Simulation summary

With GGA-PBEsol, we obtain for Mg3ZnO4 (P-43m) a unit cell volume (8 atoms) of 95.07 Å³ and a volume per atom of 11.88 Å³. Calculations on Ca16GaGe15O48 (P-1) with r²SCANh yield a unit cell volume (Z = 1) of 824.8 Å³. Calculations on AuIrTe₄ (P2/m) with r²SCAN+rVV10 yield a unit cell volume of 159.5 Å³ and a number of formula units Z of 1. Calculations on Ta₃Mo₃Pt₂ (R32) with HSE yield a unit cell volume (hexagonal axes) of 390.0 Å³ and a number of atoms in the cell of 24. Calculations on CsAgPd₂F₆ (Pmn2₁) with r²SCAN yield a unit cell volume (20 atoms) of 309.8 Å³. Calculations on BaLa₂Be₂HfO₈ (P3̄) with HSE yield a unit cell volume (14 atoms) of 181.0 Å³. Calculations on Rh₂GeAs (Pmc2₁) with r²SCAN yield a unit cell volume of 122.7 Å³ and a number of atoms in the cell of 8. With r²SCAN+U, we obtain for Li₂MnRh₃O₈ (R3̄m) a unit cell volume (hexagonal axes) of 445.2 Å³ and a number of atoms in the cell of 42.